First-principles data

Q: What does SCAN+rVV10 give for cubic Ir3Co (Pm-3m) (+2.4% biaxial (001) strain at constant perpendicular cell length)?
A: The D(E) averaged from about 0.2 eV below to about 0.2 eV above EF is 1.336 states/eV per atom, the ⟨vF⟩ is 4.138 10⁵ m/s, the strain energy per atom is 39.97 meV/atom and the mean in-plane stress (negative in compression) is 19.08 GPa.

Q: What does r2SCAN give for orthorhombic AlRuTaTi (Pmmm)?
A: The D(E) averaged from about 0.2 eV below to about 0.2 eV above EF is 0.723 states/eV per atom, the ⟨vF⟩ is 4.110 10⁵ m/s, the directionally averaged bare plasma frequency is 5.011 eV and the ρ × λ (directional average) is 9.937 10⁻¹⁶ Ω m².

Q: What does r2SCAN give for monoclinic NiCoTe4 (C2/m)?
A: The D(E) averaged from about 0.2 eV below to about 0.2 eV above EF is 0.368 states/eV per atom.

Q: What does r2SCAN give for cubic BiSnCaBaO6 (F-43m)?
A: The D(E) averaged from about 0.2 eV below to about 0.2 eV above EF is 0.107 states/eV per atom.